compound  space group  system  functional  remark  result  measured
intermetallic Fe5Co2Ni  I4/mmm, no. 139  (001) plane strained biaxially by +2%  DFT-PBEsol  -  average DOS within approximately ±0.2 eV of the Fermi level 0.886 states/eV per atom; spin polarization around the Fermi energy -64.21 %; largest on-site spin moment 2.661 μ_B; E_strained − E_unstrained 5.863 meV/atom; ⟨σ∥⟩ (tension positive) 4.524 GPa  -
I-42d AgInS2 (110)/F-43m BeTe (110)  -  -  r²SCAN+rVV10 with dielectric-dependent hybrid r²SCAN band edges  not checked against measurements  valence band offset Ev(AgInS2) − Ev(BeTe) -0.89 eV; conduction band offset Ec(AgInS2) − Ec(BeTe) -1.86 eV  -
rubidium cerium protactinium telluride Rb3Ce2PaTe6  C2/m, no. 12  -  r²SCAN+rVV10  -  minimum protactinium–tellurium bond distance d_min 3.16 Å; minimum cerium–tellurium bond distance d_min 3.23 Å; minimum rubidium–tellurium bond distance d_min 3.62 Å  -
silver arsenide Ag3As11  Cm, no. 8  -  DFT-HSE06  -  atomic volume 25.2 Å3/atom  -
Ta2SiGe3  Cm  -  DFT-HSE06  doubtful: it includes the strain energy of another functional's geometry  formation energy per atom -0.27 eV/atom  -
calcium chromium rhenium oxide Ca2CrReO6  P21/c, no. 14  -  r²SCAN+U  -  atomic volume 11.2 Å3/atom  -
mercury tin selenide Hg2SnSe4  I-4, no. 82  -  r²SCAN + spin-orbit coupling  -  valence-band split-off energy 0.29 eV; energy separation of the spin-split valence bands 0.00 meV; coefficient α of the SOC-induced valence-band spin splitting 0.05 eV Å; SOC-induced conduction-band spin splitting 0.00 meV  -
intermetallic V2WFe  Fm-3m, no. 225  -  DFT-HSE06  -  theoretical Eg 0.00 eV  -
intermetallic PtCu5Zn6  Cmmm, no. 65  -  DFT-r2SCAN  -  ε″ (interband, 0.5 eV) 127; ε″ (interband, 0.75 eV) 44; ε″ (interband, 1 eV) 18; ε″ (interband, 1.25 eV) 8.8; ε″ (interband, 1.5 eV) 5.1; ε″ (interband, 2 eV) 2.8  -
Ba2La4As3O2  I4/mmm  -  r²SCAN+rVV10  -  electron occupation of the 4s subshell per arsenic atom 1.6; DOS-weighted average of E − EF over occupied As 4s states -10.47 eV; electron occupation of the 4p subshell per arsenic atom 4.1; DOS-weighted average of E − EF over occupied As 4p states -2.52 eV; electron occupation of the 2p subshell per oxygen atom 4.8; DOS-weighted average of E − EF over occupied O 2p states -4.97 eV  -
LaSnBO5(01-11)  P31, no. 144  -  DFT-r2SCAN  may be polar  surface energy 1.10 J/m²  -
C28H26N4O10S2  P-1, no. 2  -  r²SCAN+rVV10 shifted to the HSE06 gap  -  theoretical absorption onset relative to the band gap 0.00 eV; direct absorption edge (α = 10 μm⁻¹) 2.64 eV; direct optical absorption coefficient α at λ = 589 nm 0.00 per μm; photovoltaic efficiency limit of a 0.5 μm film from direct optical transitions 10.0 %  -
SrCo2SbN  Cmcm, no. 63  -  DFT-r2SCAN  -  shear modulus G 48.3 GPa; Young's modulus 116 GPa; Poisson's ratio σ 0.20; mass density 6.72 g/cm^3; bulk modulus B 63.3 GPa; universal elastic anisotropy (AU) 0.25  -
FrNaPbF6  P312  -  DFT-r2SCAN  -  energy above the convex hull 23 meV/atom; mass density 4.74 g/cm^3; ΔHf (incl. SOC) -2.543 eV/atom  -
a-Ge37Sb27S36  -  -  r²SCAN+rVV10  a learned potential made the glass  ρ 4.505 g/cm^3; Young's modulus 34.591 GPa; average coordination number Z 3.067; mean bond length 2.510 Å; energy of formation from the elements -0.066 eV/atom  -
intermetallic YCu4Zn2  I4/mmm, no. 139  -  HSE03  -  average DOS within approximately ±0.2 eV of the Fermi level 0.384 states/eV per atom  -
Ba2Ag2Zn3  C2/m  -  DFT-r2SCAN  -  Ba 5d partial density of states at the Fermi level per eV per Ba atom 0.97; Ag 4d partial density of states at the Fermi level per eV per Ag atom 0.043; Zn 3d partial density of states at the Fermi level per eV per Zn atom 0.006  -
copper scandium sulfide CuScS2  P3m1, no. 156  -  HSE06 + spin-orbit coupling  -  intrinsic charge-carrier density (ni, 900 K) 2.1e+15 cm^-3  -
CdSe  P63mc  Se on Cd's site, site 2a at 0 0 0  r²SCAN+rVV10 with HSE06 band edges  further charges may be stable  ZPL (e⁻ capture at q = +1) 1.06 eV; reorganisation energy λ for electron capture by a centre of charge +1 0.54 eV; average phonon energy for electron capture in charge state +1 19 meV; lower bound on the Huang–Rhys factor S for electron capture in charge state +1 29.3; classical electron capture barrier for charge state +1 0.12 eV; Eem (radiative e⁻ capture, initial charge +1) 0.51 eV  -
Mg5Te4Se  I-4m2, no. 119  -  HSEsol  without LO-TO splitting  highest phonon wavenumber at q = 0 (without LO–TO splitting) 298 cm⁻¹  -
strontium bismuth antimonide Sr8Bi5Sb  I-4, no. 82  -  r²SCAN+rVV10  -  atomic volume 36.5 Å3/atom  -
Tl2MgNpSe4  P2/m  -  r²SCAN+rVV10  -  net magnetization 0.00 μB/atom  -
amorphous 75.8SiO2–18.6La2O3–5.6B2O3 (mol%)  -  -  r²SCAN+rVV10  a learned potential made the glass  specific heat capacity in the harmonic approximation at 500 K 0.643 J/g·K; specific heat capacity in the harmonic approximation at 600 K 0.678 J/g·K  -
C4Cl3CoO4Pb  R3, no. 146  -  rVV10  -  theoretical Eg (direct) 1.508 eV  -
magnesium indium selenide MgIn2Se4  I-42m, no. 121  -  DFT (LDA)  -  formation energy per atom -0.70 eV/atom  -
Cs4PdAs2S8  P-1, no. 2  -  r²SCAN + spin-orbit coupling  -  energy separation of the spin-split valence bands 0.00 meV; coefficient α of the SOC-induced valence-band spin splitting 0.00 eV Å; SOC-induced conduction-band spin splitting 0.00 meV; conduction-band spin-splitting coefficient α 0.00 eV Å  -
chalcopyrite LiGaTe2  I-42d, no. 122  -  HSE06+D3  -  theoretical Eg 2.42 eV  band gap = 2.31 eV (chalcopyrite)
LiGe2VO6  P21/c  -  r²SCAN + spin-orbit coupling  -  orbital magnetic moment of vanadium with spins along the b axis -0.039 μ_B  -
erbium nickel iodide Er6NiI10  P-1, no. 2  -  r²SCAN+rVV10  -  VB1–VB2 splitting 0.09 eV  -
intermetallic Co4Ni4Pt  I4/mmm, no. 139  -  DFT-r2SCAN  -  K0 224 GPa  -
inverse spinel MgFe2O4  Imma, no. 74  -  r²SCAN+D3  D3 may have made this false; in the model cell's axes, which needn't be the real crystal's  elastic modulus C11 305 GPa; elastic modulus C12 110 GPa; elastic modulus C13 137 GPa; elastic modulus C33 274 GPa; elastic modulus C44 98.5 GPa; elastic modulus C66 63.1 GPa  -
BaAu(HF2)F4  P-1  -  DFT-r2SCAN  -  energy above the convex hull 11 meV/atom; atomisation energy per atom 3.82 eV/atom; mass density 5.53 g/cm^3; ΔHf (incl. SOC) -2.377 eV/atom  -